DFT results

With r2SCAN+rVV10, we obtain for BaSn3Sb4 [Pnma] a n(Ba 5p) per atom summed over filled states of 6.0, an occupied Ba 5p band center relative to the Fermi level of -13.82 eV, a n(Sn 5s) per atom summed over filled states of 1.6, an occupied Sn 5s band center relative to the Fermi level of -6.99 eV, a n(Sn 5p) per atom summed over filled states of 2.3 and an occupied Sn 5p band center relative to the Fermi level of -3.20 eV.